Simulation summary

At the HSE06 hybrid DFT level, Rb5InC2O6F2 (Pm) shows a volume of the unit cell of 314.1 Å³, a number of formula units Z of 1 and a volume per atom of 19.63 Å³.
According to r2SCAN+rVV10, Pd5SnSe2 (I4/mmm) has a cell volume V (Z = 2) of 288.0 Å³.
According to rev-vdW-DF2, ZrSiC2 (Pmm2) has a unit cell volume of 50.54 Å³ and a number of formula units Z of 1.
At the r2SCAN+SOC level, MnP-type platinum monogermanide shows a unit cell volume (Z = 4) of 131.0 Å³.
According to DFT (PBE), AcPt (Cmcm) has a unit-cell volume of 224.8 Å³ and a number of atoms in the cell of 8.
At the r2SCAN meta-GGA level, LaAlSe2 (Pm) shows a unit-cell volume (Z = 1) of 99.94 Å³.
According to r2SCAN meta-GGA, ScZrPSe (R3m) has a conventional cell volume (hexagonal axes, Z = 3) of 236.5 Å³ and a volume per atom of 19.71 Å³.
At the BEEF-vdW level, PbB2SO2F2 (Cm) shows a volume of the unit cell (16 atoms) of 220.3 Å³.